DFT results

orthorhombic WMoTe<sub>4</sub> (Pmma, No. 51) was studied in DFT-LDA, where its unit cell volume equals 292.2 Å³ and its number of formula units Z equals 2.
tetragonal Hf<sub>2</sub>CuSb<sub>3</sub> (P-4m2, No. 115) was studied in DFT (PBE), where its unit-cell volume equals 131.9 Å³ and its number of atoms in the cell equals 6.
Pr3Tl5 (Cmcm) was studied in r2SCAN meta-GGA, where its unit cell volume (Z = 4) equals 929.0 Å³ and its volume per atom equals 29.03 Å³.
Within DFT (PBE), orthorhombic zirconia (ZrO<sub>2</sub>) (Pca2<sub>1</sub>, No. 29) (remark: doubtful) is found to have a unit cell volume of 139.2 Å³ and a number of formula units Z of 4.
Within SevenNet-0 (machine-learned potential), tetragonal MnAc<sub>2</sub>O<sub>4</sub> (I4/mmm, No. 139) is found to have a unit cell volume (14 atoms) of 217.3 Å³.
rhombohedral ordered MgS<sub>0.2</sub>Se<sub>0.8</sub> (R3m, No. 160) was studied in SevenNet-l3i5+D3(BJ) (machine-learned potential), where its volume of the unit cell (hexagonal axes) equals 753.4 Å³, its number of atoms in the cell equals 30 and its volume per atom equals 25.11 Å³.
Within PET-OMat-S (machine-learned potential), ScAlO3 (Pmc21) is found to have a cell volume V (10 atoms) of 103.4 Å³.
tetragonal Cs<sub>2</sub>MgCl<sub>4</sub> (I4/mmm, No. 139) was studied in DFT (PBEsol), where its cell volume V (14 atoms) equals 426.4 Å³ and its volume per atom equals 30.45 Å³.